DFT-r2SCAN gives Li3Ce2PaSe6 in C2/m, monoclinic a cohesive energy Ec of 4.62 eV/atom, an electronic DOS g(EF) of 0.45 per eV per atom, a band-structure Sommerfeld coefficient γ_band of 12.7 mJ/(mol K²), a density of 5.55 g/cm³ and an E_form (SOC) of -1.764 eV/atom.
r2SCAN+rVV10 predicts that La3GdO in Pm-3m, cubic has a cohesive energy Ec of 5.23 eV/atom, an electronic DOS g(EF) of 0.78 per eV per atom, a band-structure Sommerfeld coefficient γ_band of 9.20 mJ/(mol K²) and a density of 7.08 g/cm³.
DFT-r2SCAN gives CaLa8Y2 in C2/m, monoclinic a cohesive energy Ec of 3.76 eV/atom, an electronic DOS g(EF) of 1.23 per eV per atom, a band-structure Sommerfeld coefficient γ_band of 31.8 mJ/(mol K²) and a density of 5.32 g/cm³.
DFT-r2SCAN predicts that La2Ni3AgAs4 in P-4m2, tetragonal has a cohesive energy Ec of 4.46 eV/atom, an electronic DOS g(EF) of 0.38 per eV per atom, a band-structure Sommerfeld coefficient γ_band of 8.9 mJ/(mol K²) and a density of 7.91 g/cm³.
DFT-r2SCAN gives Ca2UPuN4 in P2/m, monoclinic a cohesive energy Ec of 5.55 eV/atom, an electronic DOS g(EF) of 0.19 per eV per atom, a band-structure Sommerfeld coefficient γ_band of 3.60 mJ/(mol K²), a density of 8.43 g/cm³ and an E_form (SOC) of -1.568 eV/atom.
DFT-r2SCAN predicts that ZnIn14Sn in P4/mmm, tetragonal has a cohesive energy Ec of 2.35 eV/atom, an electronic DOS g(EF) of 0.43 per eV per atom, a band-structure Sommerfeld coefficient γ_band of 16.3 mJ/(mol K²), a density of 7.23 g/cm³ and an E_form (SOC) of 0.045 eV/atom.
DFT-r2SCAN predicts that BaBi2F11 in Ibam, orthorhombic has a cohesive energy Ec of 3.69 eV/atom, an electronic DOS g(EF) of 0.25 per eV per atom, a band-structure Sommerfeld coefficient γ_band of 8.1 mJ/(mol K²), a density of 4.88 g/cm³ and an E_form (SOC) of -2.452 eV/atom.
DFT-r2SCAN predicts that MgIn6Bi in C2/m, monoclinic has a cohesive energy Ec of 2.29 eV/atom, an electronic DOS g(EF) of 0.38 per eV per atom, a band-structure Sommerfeld coefficient γ_band of 7.12 mJ/(mol K²), a density of 6.67 g/cm³ and an E_form (SOC) of 0.008 eV/atom.
DFT-r2SCAN predicts that YIn8 in I4/mmm has a cohesive energy Ec of 2.74 eV/atom, an electronic DOS g(EF) of 0.45 per eV per atom, a band-structure Sommerfeld coefficient γ_band of 9.54 mJ/(mol K²) and a density of 7.24 g/cm³.
DFT-r2SCAN predicts that Hg5Tl2Te in Cm has a cohesive energy Ec of 1.19 eV/atom, an electronic DOS g(EF) of 0.06 per eV per atom, a band-structure Sommerfeld coefficient γ_band of 1.20 mJ/(mol K²), a density of 10.43 g/cm³ and an E_form (SOC) of -0.066 eV/atom.
r2SCAN+rVV10 gives AgNpI6 in C2/m, monoclinic a cohesive energy Ec of 2.83 eV/atom, an electronic DOS g(EF) of 0.25 per eV per atom, a band-structure Sommerfeld coefficient γ_band of 4.64 mJ/(mol K²), a density of 5.82 g/cm³ and an E_form (SOC) of -0.722 eV/atom.
DFT-r2SCAN gives CaLa5 in P4/mmm a cohesive energy Ec of 3.63 eV/atom, an electronic DOS g(EF) of 1.02 per eV per atom, a band-structure Sommerfeld coefficient γ_band of 14.46 mJ/(mol K²) and a density of 5.16 g/cm³.
DFT-r2SCAN gives Yb4Ni10Ga21 in C2/m a cohesive energy Ec of 3.75 eV/atom, an electronic DOS g(EF) of 0.46 per eV per atom, a band-structure Sommerfeld coefficient γ_band of 37.8 mJ/(mol K²), a density of 8.69 g/cm³ and an E_form (SOC) of -0.497 eV/atom.
DFT-r2SCAN predicts that Sc2Cr4Ge5 in Ibam, orthorhombic has a cohesive energy Ec of 4.13 eV/atom, an electronic DOS g(EF) of 0.43 per eV per atom, a band-structure Sommerfeld coefficient γ_band of 11.1 mJ/(mol K²) and a density of 6.29 g/cm³.
r2SCAN+rVV10 gives Tl3AgTe2Se6 in C2/m, monoclinic a cohesive energy Ec of 2.83 eV/atom, an electronic DOS g(EF) of 0.009 per eV per atom, a band-structure Sommerfeld coefficient γ_band of 0.2 mJ/(mol K²), a density of 7.43 g/cm³ and an E_form (SOC) of -0.176 eV/atom.
r2SCAN+rVV10 gives K3MnNp2Te6 in C2/m, monoclinic a cohesive energy Ec of 3.78 eV/atom, an electronic DOS g(EF) of 0.23 per eV per atom, a band-structure Sommerfeld coefficient γ_band of 6.5 mJ/(mol K²), a density of 5.62 g/cm³ and an E_form (SOC) of -1.167 eV/atom.
DFT-r2SCAN gives Nb4Cr2Ga3C3 in C2/c, monoclinic a cohesive energy Ec of 5.76 eV/atom, an electronic DOS g(EF) of 0.31 per eV per atom, a band-structure Sommerfeld coefficient γ_band of 8.6 mJ/(mol K²) and a density of 7.35 g/cm³.
DFT-r2SCAN predicts that Yb2In in Pnma, orthorhombic has a cohesive energy Ec of 2.64 eV/atom, an electronic DOS g(EF) of 1.49 per eV per atom, a band-structure Sommerfeld coefficient γ_band of 10.56 mJ/(mol K²), a density of 8.77 g/cm³ and an E_form (SOC) of -0.503 eV/atom.
DFT-r2SCAN gives In5Ga3 in Cmmm a cohesive energy Ec of 2.50 eV/atom, an electronic DOS g(EF) of 0.41 per eV per atom, a band-structure Sommerfeld coefficient γ_band of 7.76 mJ/(mol K²) and a density of 7.01 g/cm³.
DFT-r2SCAN predicts that In12GaSn3 in P4/mmm, tetragonal has a cohesive energy Ec of 2.53 eV/atom, an electronic DOS g(EF) of 0.45 per eV per atom, a band-structure Sommerfeld coefficient γ_band of 17.0 mJ/(mol K²), a density of 7.17 g/cm³ and an E_form (SOC) of 0.060 eV/atom.
DFT-r2SCAN predicts that Hf3NiPd2Ga3 in P-6, hexagonal has a cohesive energy Ec of 5.22 eV/atom, an electronic DOS g(EF) of 0.20 per eV per atom, a band-structure Sommerfeld coefficient γ_band of 4.32 mJ/(mol K²), a density of 11.42 g/cm³ and an E_form (SOC) of -0.724 eV/atom.
DFT-r2SCAN predicts that YCoSi in Pnma, orthorhombic has a cohesive energy Ec of 5.17 eV/atom, an electronic DOS g(EF) of 0.70 per eV per atom, a band-structure Sommerfeld coefficient γ_band of 4.92 mJ/(mol K²) and a density of 5.80 g/cm³.
DFT-r2SCAN predicts that cerium monosilicide (CeSi) in Pnma, orthorhombic has a cohesive energy Ec of 5.06 eV/atom, an electronic DOS g(EF) of 1.15 per eV per atom, a band-structure Sommerfeld coefficient γ_band of 5.42 mJ/(mol K²) and a density of 5.71 g/cm³. Measurements on it find a Sommerfeld coefficient of 22 mJ/(mol K²) (FeB type, low-temperature value, magnetically ordered state) and a density of 5.67 g/cm³ (X-ray density).
DFT-r2SCAN predicts that MgIn15Sn4 in P4/mmm, tetragonal has a cohesive energy Ec of 2.50 eV/atom, an electronic DOS g(EF) of 0.45 per eV per atom, a band-structure Sommerfeld coefficient γ_band of 21.0 mJ/(mol K²), a density of 7.04 g/cm³ and an E_form (SOC) of 0.036 eV/atom.
r2SCAN+rVV10 gives K2Ce2PuS6 in C2/m, monoclinic a cohesive energy Ec of 5.01 eV/atom, an electronic DOS g(EF) of 1.12 per eV per atom, a band-structure Sommerfeld coefficient γ_band of 29.0 mJ/(mol K²), a density of 4.09 g/cm³ and an E_form (SOC) of -2.037 eV/atom.
DFT-r2SCAN gives In6GaSn in P-1, triclinic a cohesive energy Ec of 2.52 eV/atom, an electronic DOS g(EF) of 0.42 per eV per atom, a band-structure Sommerfeld coefficient γ_band of 7.92 mJ/(mol K²), a density of 7.03 g/cm³ and an E_form (SOC) of 0.042 eV/atom.
r2SCAN+rVV10 predicts that bismuth antimonide (BiSb) in R-3m, rhombohedral has a cohesive energy Ec of 2.67 eV/atom, an electronic DOS g(EF) of 0.07 per eV per atom, a band-structure Sommerfeld coefficient γ_band of 0.34 mJ/(mol K²), a density of 8.26 g/cm³ and an E_form (SOC) of 0.020 eV/atom. As measured, BiSb (R-3m) has a density of 8.392 g/cm³ (284.15 K, specific gravity of Bi-Sb alloy).
DFT-r2SCAN predicts that Yb2Sn in P6_3/mmc, hexagonal has a cohesive energy Ec of 3.17 eV/atom, an electronic DOS g(EF) of 0.73 per eV per atom, a band-structure Sommerfeld coefficient γ_band of 5.19 mJ/(mol K²), a density of 9.19 g/cm³ and an E_form (SOC) of -0.722 eV/atom.
DFT-r2SCAN predicts that Ce2Ni2In in P4/mbm, tetragonal has a cohesive energy Ec of 4.38 eV/atom, an electronic DOS g(EF) of 1.32 per eV per atom, a band-structure Sommerfeld coefficient γ_band of 15.50 mJ/(mol K²) and a density of 8.38 g/cm³.
DFT-r2SCAN gives Cr5CoRh6 in Immm, orthorhombic a cohesive energy Ec of 4.69 eV/atom, an electronic DOS g(EF) of 0.87 per eV per atom, a band-structure Sommerfeld coefficient γ_band of 24.6 mJ/(mol K²) and a density of 9.71 g/cm³.
DFT-r2SCAN gives MgHfPt2 in Fm-3m, cubic a cohesive energy Ec of 5.92 eV/atom, an electronic DOS g(EF) of 0.44 per eV per atom, a band-structure Sommerfeld coefficient γ_band of 4.16 mJ/(mol K²), a density of 14.48 g/cm³ and an E_form (SOC) of -1.032 eV/atom.
DFT-r2SCAN gives Ca2PaPuN4 in P2/m a cohesive energy Ec of 5.72 eV/atom, an electronic DOS g(EF) of 0.09 per eV per atom, a band-structure Sommerfeld coefficient γ_band of 1.68 mJ/(mol K²), a density of 8.19 g/cm³ and an E_form (SOC) of -1.625 eV/atom.